{"compound": "Cu6Sn5 with Ag on 4 of 12 Cu sites", "method": "DFT (r2SCAN)", "relative volume change upon formation from the pure elements [%]": -3.19, "formation enthalpy ΔH_f [eV/atom]": -0.0012, "E(compound) − E(competing phases) [eV/atom]": 0.0397}
{"compound": "Au8Al3 with In on 4 of 12 Al sites", "method": "DFT (r2SCAN)", "relative volume change upon formation from the pure elements [%]": -3.30, "formation enthalpy ΔH_f [eV/atom]": -0.229, "E(compound) − E(competing phases) [eV/atom]": 0.0064}
{"compound": "Au5Sn with Pt on 6 of 20 Au sites and Zn on 2 of 4 Sn sites", "method": "DFT (r2SCAN)", "remark": "it fails the test of stability", "relative volume change upon formation from the pure elements [%]": -2.20, "formation enthalpy ΔH_f [eV/atom]": -0.104, "E(compound) − E(competing phases) [eV/atom]": 0.12}
{"compound": "Au3In2 with Pb on 2 of 8 In sites", "method": "DFT (r2SCAN)", "relative volume change upon formation from the pure elements [%]": 1.70, "formation enthalpy ΔH_f [eV/atom]": -0.1681, "E(compound) − E(competing phases) [eV/atom]": 0.0103}
{"compound": "doubly substituted CuSn (Cu → Pt at 4 of 10 Cu sites, Sn → In at 2 of 10 Sn sites)", "method": "DFT (r2SCAN)", "relative volume change upon formation from the pure elements [%]": -4.29, "formation enthalpy ΔH_f [eV/atom]": -0.319, "E(compound) − E(competing phases) [eV/atom]": 0.018}
{"compound": "NiSb with Ag on 5 of 10 Ni sites and Ga on 5 of 10 Sb sites", "method": "DFT (r2SCAN)", "remark": "it fails the test of stability", "relative volume change upon formation from the pure elements [%]": -6.90, "formation enthalpy ΔH_f [eV/atom]": -0.1108, "E(compound) − E(competing phases) [eV/atom]": 0.1214}
{"compound": "Cu5Sn4 with Ag on 7 of 15 Cu sites and Zn on 6 of 12 Sn sites", "method": "DFT (r2SCAN)", "remark": "it fails the test of stability", "relative volume change upon formation from the pure elements [%]": 1.03, "formation enthalpy ΔH_f [eV/atom]": 0.0312, "E(compound) − E(competing phases) [eV/atom]": 0.096}
{"compound": "doubly substituted PtGa (Pt → Co at 1 of 12 Pt sites, Ga → Al at 5 of 12 Ga sites)", "method": "DFT (r2SCAN)", "relative volume change upon formation from the pure elements [%]": -10.8, "formation enthalpy ΔH_f [eV/atom]": -0.812, "E(compound) − E(competing phases) [eV/atom]": 0.011}
{"compound": "Co3Sn2 alloyed with Pt at 5 of 12 Co positions", "method": "DFT (r2SCAN)", "remark": "it fails the test of stability", "relative volume change upon formation from the pure elements [%]": -9.77, "formation enthalpy ΔH_f [eV/atom]": -0.233, "E(compound) − E(competing phases) [eV/atom]": 0.13}
{"compound": "doubly substituted CoSn3 (Co → Fe at 3 of 8 Co sites, Sn → Zn at 10 of 24 Sn sites)", "method": "DFT (r2SCAN)", "remark": "it fails the test of stability", "relative volume change upon formation from the pure elements [%]": 1.94, "formation enthalpy ΔH_f [eV/atom]": 0.0563, "E(compound) − E(competing phases) [eV/atom]": 0.12}
{"compound": "Pt3Sb", "method": "DFT (r2SCAN)", "relative volume change upon formation from the pure elements [%]": -13.2, "formation enthalpy ΔH_f [kJ/mol]": -71.6, "E(compound) − E(competing phases) [kJ/mol]": 20.0, "Young's modulus E [GPa]": 130, "bulk modulus B [GPa]": 188, "shear modulus [GPa]": 47}
{"compound": "Ag3Sb", "method": "DFT (r2SCAN)", "relative volume change upon formation from the pure elements [%]": -6.73, "formation enthalpy ΔH_f [kJ/mol]": 16.92, "E(compound) − E(competing phases) [kJ/mol]": 16.8, "Young's modulus E [GPa]": 53.7, "bulk modulus B [GPa]": 84, "shear modulus [GPa]": 19}